CaY2Zn4Si4 in Immm; DFT (r2SCAN); energy above the hull (EAH) 37 meV/atom; atomisation energy per atom 3.70 eV/atom; total density of states (TDOS) at EF 0.32 per eV per atom; bare Sommerfeld coefficient 8.2 mJ/(mol K²); ρ 4.79 g/cm3
Se₂V₃ in I4/mmm, #139; PBEsol+DMFT; γel 11.240 mJ/(mol K²)
O₄SSr₂W in P1̄, #2; PET-MAD, harmonic, at constant volume, on a structure that the potential relaxed and DFT didn't; constant-volume heat capacity CV at 298 K (MLIP, harmonic approximation) 162.4 J/(mol K)
MoPt3 in P63/mmc; PBEsol+DMFT; γel 8.160 mJ/(mol K²)
BaI₂·2H₂O in C2/c, #15; DFT (r2SCAN); isochoric molar heat capacity at 50 K 65.7 J/(mol K); isochoric molar heat capacity at 100 K 99.9 J/(mol K); isochoric molar heat capacity at 200 K 132.3 J/(mol K); isochoric molar heat capacity at 298 K 149.4 J/(mol K); isochoric molar heat capacity at 600 K 172.8 J/(mol K); isochoric molar heat capacity at 1000 K 188.1 J/(mol K)
Cu₃Ru₂ in P2/m, #10; PET-MAD, harmonic, on a structure that the potential relaxed and DFT didn't; upper-to-lower edge frequency ratio of the lowest phonon band gap (machine-learning potential, 1 if no gap) 1; zero-point vibrational energy (ZPVE) from a machine-learning interatomic potential 32.0 meV/atom; MLIP vibrational entropy S_vib at 298 K 158.0 J/(mol K)
NbTa₂W₃ in P4/mmm, #123; PBEsol+DMFT; γel 10.734 mJ/(mol K²)
GePSc₄Se₂ in P2/m, #10; DFT (r2SCAN); energy above the hull (EAH) 0.0 meV/atom; atomisation energy per atom 5.20 eV/atom; total density of states (TDOS) at EF 0.25 per eV per atom; bare Sommerfeld coefficient 4.80 mJ/(mol K²); ρ 4.53 g/cm3